DFT results

r²SCAN+rVV10 gives KAlF₄ (P4/mbm, #127) a unit cell volume of 152.8 Å³ and a number of atoms in the cell of 12.